Simulation summary

At the r2SCAN level, AlIr5Mg2B2 [P4/mbm] shows a volume of the conventional unit cell of 257.2 Å³, a number of atoms in the cell of 20 and a volume per atom of 12.86 Å³.

According to MACE-MPA-0 (machine-learned potential), In2ZnPdIr2Nb3 [Amm2] has a volume of the conventional unit cell (18 atoms) of 302.5 Å³.

At the r2SCAN level, Na4Sc3US8 [R-3m] shows a volume of the conventional unit cell (hexagonal axes) of 1009 Å³, a number of atoms in the cell of 48 and a volume per atom of 21.03 Å³.

According to PET-OMat-S (machine-learned potential), ZrCrN2 [P4/mmm] has a volume of the conventional unit cell of 43.61 Å³ and a number of atoms in the cell of 4.

According to r2SCAN, Al2Mg2O5 [C2/m] has a volume of the conventional unit cell (144 atoms) of 1352 Å³.

According to r2SCAN, Tl2Pt [I4/mcm] has a volume of the conventional unit cell (Z = 4) of 271.1 Å³.

At the PET-OMAD-S (machine-learned potential) level, Sn4Pd [Ccce] shows a volume of the conventional unit cell of 469.5 Å³ and a number of atoms in the cell of 20.

According to PBE, HoSI [R-3m] has a volume of the conventional unit cell (hexagonal axes, 18 atoms) of 615.6 Å³.

At the PBEsol level, Sc6GeTe4S [C2/m] shows a volume of the conventional unit cell (24 atoms) of 541.0 Å³ and a volume per atom of 22.54 Å³.

According to PBEsol, cobalt digermanide [Cmce] has a volume of the conventional unit cell of 337.4 Å³, a number of formula units Z of 8 and a volume per atom of 14.06 Å³.

At the r2SCAN level, SnCd2Cs3F9 [P-3m1] shows a volume of the conventional unit cell (Z = 1) of 284.5 Å³ and a volume per atom of 18.97 Å³.

According to r2SCAN, Na2Cd2Si2O7 [C2] has a volume of the conventional unit cell of 368.7 Å³ and a number of atoms in the cell of 26.

At the r2SCAN level, Zn5CuO6 [P3m1] shows a volume of the conventional unit cell of 141.8 Å³ and a number of formula units Z of 1.

According to PBE+U, K2V2O3F2 [C2/m] has a volume of the conventional unit cell of 677.2 Å³ and a number of atoms in the cell of 36.

At the r2SCAN level, Zr27C26 [Fm-3m] shows a volume of the conventional unit cell of 2828 Å³, a number of atoms in the cell of 212 and a volume per atom of 13.34 Å³.

According to vdW-DF3-opt1, WZn2Ag [P4/mmm] has a volume of the conventional unit cell of 59.30 Å³ and a number of atoms in the cell of 4.

According to PET-OMat-S (machine-learned potential), HfGe2SiO8 [Cmm2] has a volume of the conventional unit cell of 241.4 Å³ and a number of formula units Z of 2.

According to PBEsol, Hg3Tl2S4 [P3m1] has a volume of the conventional unit cell (Z = 1) of 237.7 Å³.

At the PET-OMat-S (machine-learned potential) level, Zn4SSeTe2 [Pm] shows a volume of the conventional unit cell of 204.4 Å³ and a number of formula units Z of 1.

At the PBEsol level, SnZnMg2Se4 [I-42m] shows a volume of the conventional unit cell (Z = 2) of 439.6 Å³.

At the r2SCAN level, CaTiV2O8 [I-4m2] shows a volume of the conventional unit cell (24 atoms) of 283.7 Å³ and a volume per atom of 11.82 Å³.

According to MACE-MPA-0 (machine-learned potential), Pt6MgCaO8 [Pm-3] has a volume of the conventional unit cell of 196.2 Å³ and a number of formula units Z of 1.

According to r²SCAN+U, LaMo2O6 [Pc] has a volume of the conventional unit cell of 239.9 Å³ and a number of atoms in the cell of 18.

At the r²SCAN+U level, VCa2BaF8 [P2/m] shows a volume of the conventional unit cell of 174.8 Å³ and a number of formula units Z of 1.